crystal & symmetry & case & theory & DC dielectric constant specified in the AMSET settings & effective polar optical phonon energy [meV] \\
\hline
Be$_2$AsN$_3$ & Imm2 & temperature: 300, bands: hse06, carriers: holes, doping: 19 & phonons at Γ and the response to a field (r²SCAN) & 9.0 & 104 \\
ZnSc$_2$Se$_4$ & Fd$\bar{3}$m & temperature: 600, carriers: electrons, doping: 19 & phonons at Γ and the response to a field (r²SCAN+rVV10) & 16.2 & 33 \\
BaSiAs$_2$ & I$\bar{4}$2d & temperature: 600, bands: hse06, carriers: holes, doping: 19 & phonons at Γ and the response to a field (r²SCAN+rVV10) & 15.8 & 20 \\
CuHg$_2$AlS$_4$ & I$\bar{4}$ & - & phonons at Γ and the response to a field (r²SCAN) & 16.4 & 20 \\
Te$_2$S & C2 & temperature: 600, bands: hse06, carriers: holes, doping: 19 & phonons at Γ and the response to a field (r²SCAN) & 16.6 & 18 \\
CdSb$_2$ & I4$_1$22 & temperature: 300, bands: hse06, carriers: holes, doping: 19 & phonons at Γ and the response to a field (r²SCAN+rVV10) & 26.5 & 9 \\
AuAlTe2 & Ibam & temperature: 600, bands: hse06, carriers: electrons, doping: 19 & phonons at Γ and the response to a field (r²SCAN+rVV10) & 9.6 & 36 \\
Cd$_4$GeS$_6$ & Cc & - & phonons at Γ and the response to a field (r²SCAN) & 10.9 & 24 \\
1T-SnSe2 & P-3m1 & temperature: 300, carriers: holes, doping: 20 & phonons at Γ and the response to a field (r²SCAN+rVV10) & 16.6 & 27 \\